Calculated properties

DFT-r2SCAN predicts that Ba<sub>4</sub>Nb<sub>2</sub>O<sub>9</sub> (P-6) has a volume of 17 Å³ per atom.

r²SCAN+D3(BJ) gives ReW<sub>2</sub>S<sub>6</sub> (Cm) a volume of 18 Å³ per atom.